r2SCAN meta-GGA predicts that Ca2AuGe (P4/mmm) has a volume of the conventional unit cell (Z = 1) of 94.20 Å³ and a volume per atom of 23.55 Å³. r2SCAN meta-GGA predicts that KNaTiF₆ (F-43m) has a volume of the conventional unit cell of 559.4 Å³ and a number of formula units Z of 4. DFT-LDA predicts that bulk Janus 3R-MoSSe has a volume of the conventional unit cell (hexagonal axes) of 163.7 Å³ and a number of atoms in the cell of 9. r2SCAN meta-GGA predicts that BaAg2GeS4 (P3121) has a volume of the conventional unit cell of 590.2 Å³ and a number of formula units Z of 3. DFT (PBEsol) predicts that Sr (Im-3m) has a volume of the conventional unit cell of 102.0 Å³ and a number of atoms in the cell of 2. rSCAN predicts that Hf₂OsAl₃ (P6₃/mmc) has a volume of the conventional unit cell (12 atoms) of 199.0 Å³. MACE-MPA-0 (machine-learned potential) gives Mo₂RuCo₅ (Amm2) a volume of the conventional unit cell (Z = 2) of 192.7 Å³. r2SCAN+U predicts that Mn₂VO₅ (C2/c) has a volume of the conventional unit cell of 333.8 Å³ and a number of formula units Z of 4. BEEF-vdW gives Hf₂AlC (C2/m) a volume of the conventional unit cell (8 atoms) of 133.1 Å³ and a volume per atom of 16.64 Å³. r2SCAN meta-GGA gives AgAlGeO₄ (I-4) a volume of the conventional unit cell of 200.2 Å³ and a number of formula units Z of 2. PET-MAD-S 1.6 (machine-learned potential) gives In2Ga2S2TeSe (Pm) (remark: doubtful: it relaxed to a cell whose proportions differ from the given one's by over 8%) a volume of the conventional unit cell (8 atoms) of 215.5 Å³. HSE06 hybrid DFT predicts that Ag2ZnPtO4 (P2/c) has a volume of the conventional unit cell of 208.2 Å³ and a number of formula units Z of 2. r2SCAN meta-GGA gives SrO (P6₃/mmc) a volume of the conventional unit cell of 81.23 Å³ and a number of formula units Z of 2. HSEsol gives CdCl2-type CoCl2 (R-3m) a volume of the conventional unit cell (hexagonal axes, 9 atoms) of 198.2 Å³. r2SCAN meta-GGA predicts that Ba₂Pd₃O₄Cl₂ (I4/mmm) has a volume of the conventional unit cell (Z = 2) of 457.6 Å³. DFT (PBEsol) gives V₂Pt₃Zn (P4/mmm) a volume of the conventional unit cell of 82.91 Å³ and a number of atoms in the cell of 6.